CrN3Sr3 (No. 176) by r2SCAN => unit cell volume (Z = 2) 273.7 Å³
Cu3Ge2MgO8 (No. 96) by r²SCAN+U => unit cell volume (Z = 4) 577.9 Å³
barium sulfate (No. 62) by PET-MAD (a learned potential that was trained on r²SCAN), at its own relaxed structure and not DFT's => volume of the conventional unit cell 347.8 Å³, number of atoms in the cell 24, volume per atom 14.49 Å³
Al2As3In2P (No. 8) by PET-MAD-S 1.6+D3(BJ) (machine-learned potential) => unit-cell volume 391.4 Å³, number of formula units Z 2
ordered Ti0.5Zr0.5Si2 (No. 6) by r2SCAN => unit-cell volume 92.91 Å³, number of atoms in the cell 6
CdSSeZn (No. 115) by PBEsol => unit-cell volume 187.3 Å³, number of formula units Z 2
GeSY (No. 129) by r2SCAN => volume of the conventional unit cell (Z = 2) 125.5 Å³
C7La (No. 12) by r²SCAN+D4 => unit cell volume 355.5 Å³, number of atoms in the cell 32
Br6MoTl (No. 225) by r2SCAN => unit-cell volume 1518 Å³, number of formula units Z 4, volume per atom 47.44 Å³
Al2Pt9Sn (No. 164) by PET-OMat-S (machine-learned potential) => conventional cell volume (Z = 1) 187.4 Å³
AgCl6Hg2K (No. 15) by r²SCAN+rVV10 => conventional cell volume (Z = 4) 1064 Å³, volume per atom 26.60 Å³
GeSn (No. 186) by r2SCAN => volume of the conventional unit cell 115.0 Å³, number of formula units Z 2